{"compound": "Pn3̄m Cu₂O (111)/P3̄m1 Mg₃Nb₆O₁₁ (0001) stack", "method": "r2SCAN+rVV10 with HSE06 band edges", "valence offset (film less substrate) [eV]": -0.82, "conduction offset (film less substrate) [eV]": -0.05}
{"compound": "potassium calcium bismuth fluoride KCaBiF₆", "space_group": "P6̄", "method": "DFT (r2SCAN)", "electron density of states mass [m_e]": 4.3, "effective density of conduction states at 300 K [per cm³]": 2.2e+20, "distance to the next conduction band [eV]": 0.19, "hole mass [m_e]": 6.1, "hole density of states mass [m_e]": 5.4, "effective density of valence states at 300 K [per cm³]": 3.1e+20}
{"compound": "LiCuO", "space_group": "I4/mmm", "system": "electrons", "method": "r2SCAN + SOC", "highest power factor over relaxation time (with a coefficient of at least 100 microvolt per K, 600 K) [×10¹⁰ W/(m K² s)]": 18}
{"compound": "cubic double perovskite Sr₂MgWO₆", "system": "hole-type charge carriers", "method": "r2SCAN + SOC", "Seebeck coefficient at 300 K (doping 1e+18 per cm³) [μV/K]": 726, "Seebeck coefficient at 300 K (doping 1e+19 per cm³) [μV/K]": 528, "Seebeck coefficient at 300 K (doping 1e+20 per cm³) [μV/K]": 332, "Seebeck coefficient at 300 K (doping 1e+21 per cm³) [μV/K]": 154}